{"formula": "strontium magnesium nickel fluoride SrMgNiF6", "sg": "P-31c", "xc": "r2SCAN+U", "magnetic moment per atom [μ_B/atom]": 0.22}
{"formula": "Tb8Cu3Te16", "sg": "P1", "xc": "r2SCAN+rVV10", "remark": "4f moments left out", "magnetic moment per atom [μ_B/atom]": 0.00}